First-principles data

## Tl2CuPdF6 in #139
r²SCAN+U results
energy above hull: 10 meV/atom
density: 7.70 g/cm³
formation energy with spin-orbit coupling: -1.765 eV/atom

## RbLi3Zn4F12 in #204
r²SCAN results
energy above hull: 44 meV/atom
cohesive energy: 3.87 eV/atom
density: 4.43 g/cm³

## KMoF6 in #71
r²SCAN+U results
energy above hull: 20 meV/atom
density: 2.22 g/cm³

## Tl3Cd2MnF9 in P-3m1
r²SCAN+U results
energy above hull: 3 meV/atom
density: 7.15 g/cm³
formation energy with spin-orbit coupling: -2.331 eV/atom

## DyPaMoO6 in #102
r²SCAN results
remark: 4f levels left out
energy above hull: 198 meV/atom
density: 7.78 g/cm³
net moment without 4f moments: 2 μB per formula unit

## Rb4MgH6 in #128
r²SCAN results
energy above hull: 53 meV/atom
cohesive energy: 1.95 eV/atom
density: 2.50 g/cm³

## Li2Ag2MgCl6 in #12
r²SCAN results
energy above hull: 21 meV/atom
cohesive energy: 3.23 eV/atom
density: 3.43 g/cm³

## Ba3HoInS6 in #167
r²SCAN+rVV10 results
remark: 4f levels left out
energy above hull: 0.0 meV/atom
density: 5.07 g/cm³

## Na2BiInO4 in #10
r²SCAN results
energy above hull: 81 meV/atom
cohesive energy: 3.87 eV/atom
density: 6.56 g/cm³
formation energy with spin-orbit coupling: -1.538 eV/atom

## C15H17N3O5 in #4
r²SCAN+rVV10 results
energy above hull: 295 meV/atom
cohesive energy: 4.80 eV/atom
density: 1.47 g/cm³

## Na3Pa2PuTe6 in #12
r²SCAN+rVV10 results
energy above hull: 13 meV/atom
cohesive energy: 4.16 eV/atom
density: 6.73 g/cm³
formation energy with spin-orbit coupling: -1.156 eV/atom

## CsRbFeCl4 in #2
r²SCAN+U+rVV10 results
energy above hull: 31 meV/atom
density: 3.19 g/cm³

## RaSnTeO6 in #149
r²SCAN results
energy above hull: 0.0 meV/atom
cohesive energy: 4.60 eV/atom
density: 6.34 g/cm³
formation energy with spin-orbit coupling: -1.913 eV/atom

## BaAg2Nb2O7 in Imm2
r²SCAN results
energy above hull: 65 meV/atom
cohesive energy: 5.69 eV/atom
density: 6.23 g/cm³

## BaSrAsBr in R3m
r²SCAN+rVV10 results
energy above hull: 7 meV/atom
cohesive energy: 4.04 eV/atom
density: 4.47 g/cm³

## GaPSe2S2 in P1
r²SCAN+rVV10 results
energy above hull: 2 meV/atom
cohesive energy: 3.45 eV/atom
density: 3.73 g/cm³